Computed values

## cubic UCo₂In (space group Fm3̄m, #225)
DFT (PBEsol) results
remark: doubtful
density: 12.32 g/cm³

## tetragonal MgAg₂GeSe₄ (space group I4̄, #82), +1.6% uniaxial deformation along [100], cell otherwise fixed
DFT (PBEsol) results
calculated smallest direct gap: 0.372 eV